Calculated properties

Formula  Symmetry  Method  Result
HfWO₅  Pmn2₁  PBEsol  unit cell volume (Z = 2) 197.7 Å³; volume per atom 14.12 Å³
Gd₂ZrO₅  Cmcm  r2SCAN+rVV10  unit cell volume (Z = 4) 513.6 Å³
CdZnGeO4  Imma  MACE-MPA-0 (machine-learned potential)  volume of the unit cell 339.2 Å³; number of atoms in the cell 28
rock-salt ZnO  Fm-3m  rigid-ion Morse (force field)  unit cell volume 72.43 Å³; number of formula units Z 4; volume per atom 9.053 Å³
Rb2InBr5  P4/mmm  optB88-vdW  volume of the unit cell 309.4 Å³; number of atoms in the cell 8; volume per atom 38.68 Å³
HfRuCl₆  P3̄1m  r2SCAN+rVV10  unit cell volume 192.1 Å³; number of formula units Z 1
Zr4RuAlN2  P-6m2  r²SCAN  unit cell volume (Z = 1) 125.9 Å³
YMn4In4Al4  I4/mmm  r²SCAN  cell volume V 475.8 Å³; number of atoms in the cell 26; volume per atom 18.30 Å³
Rb2ThF6  P-62m  r²SCAN  unit cell volume 156.3 Å³; number of atoms in the cell 9
ScIn₂Al₃N₆  P3m1  PBEsol  cell volume 152.8 Å³; number of formula units Z 1
Ni3In4Sn  P4mm  PBEsol  conventional cell volume (8 atoms) 141.7 Å³; volume per atom 17.72 Å³
CaAuSb  P63mc  PET-OMAD-S (machine-learned potential)  unit cell volume (6 atoms) 142.1 Å³
La₂YAlO₆  P3m1  MACE-MPA-0 (machine-learned potential)  volume of the unit cell 142.0 Å³; number of atoms in the cell 10
TiSi₂C₂Sn  Imm2  MACE-MPA-0 (machine-learned potential)  cell volume V 179.1 Å³; number of atoms in the cell 12
ZrTiO4  P2/c  HSE06  cell volume V (12 atoms) 126.1 Å³
Lu₂Pd₂Si  Immm  r²SCAN  unit cell volume (10 atoms) 190.7 Å³
TiHg  P4/nmm  PBEsol  conventional cell volume (Z = 2) 72.52 Å³
ThCr2Si2-type BaRh₂As₂  -  SevenNet-l3i5 (machine-learned potential)  unit-cell volume 219.9 Å³; number of atoms in the cell 10
Li₂MgTiS₄  I4̄  PET-MAD-S 1.6 (machine-learned potential)  volume of the unit cell 343.5 Å³; number of formula units Z 2; volume per atom 21.47 Å³
BaCd₃O₄  Pm3̄m  PBE  cell volume 128.6 Å³; number of atoms in the cell 8
Sr₂SnZrO₆  Fm3̄m  PBE  conventional cell volume (Z = 4) 566.7 Å³
SnAs2O5  P2/c  r2SCAN+rVV10  conventional cell volume 216.8 Å³; number of formula units Z 2; volume per atom 13.55 Å³
Ca4SbAsBr2  I-4m2  AM05  volume of the unit cell 467.6 Å³; number of formula units Z 2
Ga₂PAs  Pmn2₁  PET-OMat-S (machine-learned potential)  volume of the unit cell 178.3 Å³; number of atoms in the cell 8
Ta₂Co  I4/mcm  MACE-MPA-0 (machine-learned potential)  conventional cell volume (12 atoms) 187.5 Å³
In₄P₂AsSb  P3m1  AM05  unit cell volume 227.6 Å³; number of atoms in the cell 8
CsAu(IO3)4  C2  r²SCAN  cell volume V (Z = 2) 632.5 Å³; volume per atom 17.57 Å³
CaCoN  P4₂/mmc  r²SCAN  unit-cell volume 89.34 Å³; number of atoms in the cell 6
lithium iron silicate (Li₂FeSiO₄)  P2₁  HSE06  volume of the conventional unit cell (16 atoms) 167.5 Å³; volume per atom 10.47 Å³
Y₃Ir₈B₆  Fmmm  r²SCAN  unit cell volume 922.1 Å³; number of atoms in the cell 68; volume per atom 13.56 Å³
BiAl7C32N16H32Br24  C2  r2SCAN+D4  conventional cell volume (Z = 2) 3530 Å³
BiSnSe₂Br  C2/m  r2SCAN+rVV10  unit cell volume (20 atoms) 599.4 Å³; volume per atom 29.97 Å³